First-principles data

- AgCa$_2$F$_8$La [#139], Sr incorporated on the La sublattice: r2SCAN, against HSE06's band edges acceptor transition level relative to the valence band maximum 2.22 eV, deepest defect level measured from the nearest band edge 2.22 eV, peak emission energy E$_{em}$ of the defect 1.65 eV, classical barrier for nonradiative carrier capture 0.40 eV
- Ge$_4$Se$_3$Te [#31], Si incorporated on the Se sublattice: r2SCAN+rVV10, against HSE06's band edges acceptor transition level relative to the valence band maximum 0.18 eV, deepest defect level measured from the nearest band edge 0.18 eV
- AlPSZn [#160], As incorporated on the S sublattice: r2SCAN, against HSE06's band edges acceptor transition level relative to the valence band maximum 0.70 eV, deepest defect level measured from the nearest band edge 0.70 eV